Calculated properties

Compound, Symmetry, Functional, Imaginary part of the interband dielectric function at 3 eV, Imaginary part of the interband dielectric function at 5 eV
TaIrAl2, "P4/mmm, No. 123", r2SCAN meta-GGA, 14, 9.1